Computed values

Within r2SCAN, VAl10 (#227) is found to have a shear elastic modulus of 52.0 GPa, an elastic modulus (E) of 132 GPa, a Poisson ratio (ν) of 0.27, a theoretical density of 2.89 g/cc, an inverse volume compressibility of 96.1 GPa and a universal anisotropic index of 0.81. Measurements on it find a density of 2.79 g/cm³ (pycnometric).
A random alloy of GaSb0.978N0.022 (F-43m) was studied in r2SCAN+rVV10, where its heat of formation equals -0.19 eV per atom.
A H interstitial (H_{i}) in chalcopyrite-ordered InGaAs2 was studied in DD-RSH-CAM (remark: further charges may be stable), where its (+1/-1) level relative to the valence band maximum equals 0.99 eV and its (+1/-1) level's depth below the conduction band minimum equals 0.00 eV.
ZnBeSe2 (#8) was studied in r2SCAN (remark: signs depend on the cell's orientation), where its piezoelectric stress coefficient e31 equals 0.05 C m⁻², its piezoelectric stress coefficient e32 equals -0.02 C m⁻², its piezoelectric stress coefficient e33 equals 0.01 C m⁻² and its piezoelectric stress coefficient e35 equals 0.01 C m⁻².